First-principles data

compound, method, remark, result
TiO₂(100) [P4₂/mnm]/tetragonal Cs₂HgO₂(001), r²SCAN+rVV10, -, interfacial work of separation 0.310 J/m²; minimum distance across the interface d_min 3.24 Å; interfacial dipole shift 2.49 eV
tetragonal TiAl(101)/rhombohedral Ga₂O₃(0001), r²SCAN+rVV10, this method failed a lab check: work of separation, interfacial work of separation 1.91 J/m²
tetragonal AlInAs₂(112) [zincblende (110)]/C-type Lu₂O₃(110), r²SCAN+rVV10, -, interfacial work of separation 0.82 J/m²; minimum distance across the interface d_min 1.75 Å; interfacial dipole shift 1.55 eV
P4/nmm LaCuOSe(102) on Fm-3m BaO(100), r²SCAN+rVV10, -, interfacial work of separation 0.919 J/m²; minimum distance across the interface d_min 2.02 Å; interfacial dipole shift 1.93 eV
tetragonal CoPt(100)/rhombohedral KHoS₂(10-11), r²SCAN+rVV10, this method failed a lab check: work of separation, interfacial work of separation 1.34 J/m²
orthorhombic YSi(010)/trigonal TiS₂(0001), r²SCAN+rVV10, this method failed a lab check: work of separation, interfacial work of separation 2.11 J/m²
zircon-type CaCrO₄(101)/tetragonal BaTiO₃(110), r²SCAN+rVV10, -, interfacial work of separation 0.96 J/m²; minimum distance across the interface d_min 2.09 Å; interfacial dipole shift 1.02 eV
orthorhombic Pd₃S(001)/cubic V₃Si(110), r²SCAN+rVV10, -, interfacial work of separation 4.84 J/m²; minimum distance across the interface d_min 2.29 Å; Φ(Pd₃S) − Φ(V₃Si) 1.55 eV
tetragonal CdZnTe₂(100) [zincblende (110)]/tetragonal Zr₃GeO₈(101), r²SCAN+rVV10, -, interfacial work of separation 0.86 J/m²; minimum distance across the interface d_min 1.95 Å; interfacial dipole shift 1.18 eV
Cd(0001) on Ti-ended Ti2AlN(0001) (211 MAX structure), r²SCAN+rVV10, -, interfacial work of separation 2.99 J/m²; Wad (capped at 2γ_metal) 0.92 J/m²; contact angle 0 °; interfacial distance 2.41 Å
Re(0001)/HfGeO₄(001) interface, r²SCAN+rVV10, this method failed a lab check: a work of adhesion's change between two substrates, interfacial work of separation 1.90 J/m²; Wad (capped at 2γ_metal) 1.90 J/m²; contact angle 114 °
orthorhombic KAs(001)/trigonal MgBr₂(0001), r²SCAN+rVV10, -, interfacial work of separation 0.164 J/m²; minimum distance across the interface d_min 3.26 Å; interfacial dipole shift -0.255 eV
orthorhombic GeS(100)/trigonal HfS₂(0001), r²SCAN+rVV10, -, interfacial work of separation 0.33 J/m²; minimum distance across the interface d_min 3.17 Å; interfacial dipole shift -0.31 eV
trigonal V₆C₅(0001)/α-W(111), r²SCAN+rVV10, -, interfacial work of separation 4.74 J/m²; minimum distance across the interface d_min 2.00 Å; Φ(V₆C₅) − Φ(W) 1.19 eV
tetragonal HfO₂(100)/cubic BaF₂(110), r²SCAN+rVV10, -, interfacial work of separation 1.08 J/m²; minimum distance across the interface d_min 2.13 Å; interfacial dipole shift 2.21 eV
cubic K₂Se(111)/palmierite-type Ba₃P₂O₈(0001), r²SCAN+rVV10, -, interfacial work of separation 0.797 J/m²; minimum distance across the interface d_min 2.82 Å; interfacial dipole shift 0.885 eV
MnSb₂F₁₂ bilayer, r²SCAN+rVV10, -, work of adhesion 0.281 J/m²; tangential interface stiffness (Kt) 27.8 GPa/nm; interlayer gap measured between outermost atom centers 0.767 Å
Pm-3m LaAlO3(100) on I-42m Ag2ZnSnS4(001), r²SCAN+rVV10, -, interfacial work of separation 0.899 J/m²; minimum distance across the interface d_min 2.42 Å; interfacial dipole shift 0.256 eV
Sc(0001) on CaF2(110) (fluorite structure), r²SCAN+rVV10, this method failed a lab check: a work of adhesion's change between two substrates, interfacial work of separation 0.970 J/m²; Wad (capped at 2γ_metal) 0.970 J/m²; contact angle 111 °
fluorite-type NiSi₂(111)/monoclinic Ba₃As₁₄(010), r²SCAN+rVV10, this method failed a lab check: work of separation, interfacial work of separation 0.84 J/m²
In(101)/Mo₂N(100) interface, r²SCAN+rVV10, -, interfacial work of separation 2.14 J/m²; Wad (capped at 2γ_metal) 1.03 J/m²; contact angle 0 °; interfacial distance 2.37 Å
InSe(0001) [P6₃/mmc]/rhombohedral NaYS₂(0001), r²SCAN+rVV10, -, interfacial work of separation 0.29 J/m²; minimum distance across the interface d_min 3.14 Å; interfacial dipole shift 0.77 eV
trigonal ZrSe₂(0001)/tetragonal MgF₂(110), r²SCAN+rVV10, -, interfacial work of separation 0.238 J/m²; minimum distance across the interface d_min 2.96 Å; interfacial dipole shift 0.0667 eV
cubic ZrRu(111)/orthorhombic Cu₃Ge(100), r²SCAN+rVV10, -, interfacial work of separation 3.59 J/m²; minimum distance across the interface d_min 2.47 Å; Φ(ZrRu) − Φ(Cu₃Ge) -0.833 eV